Calculated properties

P63/mmc Tc(10-11) on I41/amd HfSiO4(110); r2SCAN+rVV10 (remark: this method failed a lab check: work of separation); work of separation W_sep 1.65 J/m^2
cubic FeNi3 (100)/marcasite-type OsSb2 (101) interface; r2SCAN+rVV10 (remark: this method failed a lab check: work of separation); work of separation W_sep 3.39 J/m^2
P-4m2 InGaAs2(001) [zincblende (100)] on F-43m GaAs(100), fit 2; r2SCAN+rVV10; work of separation W_sep 2.15 J/m^2; d_min (film–substrate) 2.44 angstrom; interface dipole -0.409 eV
bct In (101)/monoclinic SrBi2O4 (100) interface; r2SCAN+rVV10 (remark: this method failed a lab check: work of separation); work of separation W_sep 0.365 J/m^2